Formula & Symmetry & Theory & Result \\
\hline
Heusler Co$_{2}$ZnGe & - & GGA-PBE & unit cell volume (Z = 4) 189.7 Å³; volume per atom 11.86 Å³ \\
Y8CoZn2 & Cm & r²SCAN & unit cell volume 602.6 Å³; number of atoms in the cell 22 \\
Zr$_{6}$NbSc & P$\bar{6}$m2 & BEEF-vdW & volume of the conventional unit cell (8 atoms) 182.1 Å³ \\
Au$_{3}$Er & Pmmn & r²SCAN & volume of the unit cell 154.3 Å³; number of atoms in the cell 8 \\
Mn5Fe5Si6 & Amm2 & r²SCAN & unit cell volume 384.6 Å³; number of formula units Z 2 \\
BiVO$_{8}$Se$_{2}$ & P2$_{1}$/c & r2SCANh & volume of the unit cell (Z = 8) 1323 Å³ \\
ScGeTe4 & Cmc21 & rev-vdW-DF2 & unit cell volume (Z = 4) 702.5 Å³; volume per atom 29.27 Å³ \\
SnCu$_{2}$BaSe$_{4}$ & Ama2 & r2SCAN+rVV10 & cell volume V 835.5 Å³; number of atoms in the cell 32 \\
SrBa$_{7}$Ge$_{4}$As$_{8}$ & P1 & GGA-PBEsol & unit cell volume (20 atoms) 598.6 Å³ \\
ScGaN2 & P4/mmm & GGA-PBE & conventional cell volume 43.30 Å³; number of formula units Z 1 \\
wurtz-kesterite SnCoLi$_{2}$S$_{4}$ & - & r²SCAN & volume of the conventional unit cell (Z = 2) 339.4 Å³; volume per atom 21.21 Å³ \\
YNi & Pm-3m & HSE & cell volume V 38.37 Å³; number of atoms in the cell 2 \\
Li$_{6}$CoFeC$_{2}$O$_{14}$P$_{2}$ & Pm & r2SCAN+U & volume of the unit cell (Z = 1) 263.1 Å³; volume per atom 10.12 Å³ \\
SrPbPBr & Pmm2 & AM05 & volume of the unit cell (Z = 1) 166.7 Å³; volume per atom 41.66 Å³ \\
C$_{5}$H$_{8}$O$_{7}$P$_{2}$S$_{2}$ & C2/c & r2SCAN+rVV10 & volume of the conventional unit cell 995.5 Å³; number of atoms in the cell 96 \\
NiCoFe$_{2}$ & P4/mmm & GGA-PBE & unit cell volume (4 atoms) 46.10 Å³ \\